Formula, Space group, Functional, Volume of the unit cell [Å³], Number of atoms in the cell, Volume per atom [Å³]
Ag, Fm-3m, DFT (PBE), 71.27, 4, 17.82